First-principles data

## FeIr2Co (space group P4/mmm)
PBEsol results
remark: doubtful
MAE per atom (> 0 for easy axis): -0.652 meV/atom
magnetocrystalline anisotropy energy density (positive for an easy axis): -8.474 MJ/m³

## cubic MoCo4Pt (space group F-43m), +3% biaxial strain in the (001) plane, other dimensions held
LDA results
remark: doubtful
MAE per atom (> 0 for easy axis): -0.008 meV/atom
magnetocrystalline anisotropy energy density (positive for an easy axis): -0.105 MJ/m³
atomic orbital magnetic moment (most magnetic element): 0.039 μ_B
strain-induced change in total energy: 40.47 meV/atom
half-trace of the in-plane stress tensor (compression negative): 17.20 GPa